Calculated properties

Br3 I4 S1 Sc3 in #156 was studied in r2SCAN+rVV10 shifted to the HSE06 gap, where its calculated onset above band gap equals 0.30 eV, its onset of direct absorption at 10 per μm equals 3.55 eV, its direct absorption at 589 nm equals 0.00 per μm and its efficiency of an ideal solar cell 0.5 μm thick by direct absorption equals 5.5 %. As1 Ba1 Mg1 P1 Sr1 in #36 was studied in r2SCAN+rVV10 shifted to the HSE06 gap, where its calculated onset above band gap equals 0.24 eV, its onset of direct absorption at 10 per μm equals 2.53 eV, its direct absorption at 589 nm equals 2.3 per μm and its efficiency of an ideal solar cell 0.5 μm thick by direct absorption equals 21.7 %.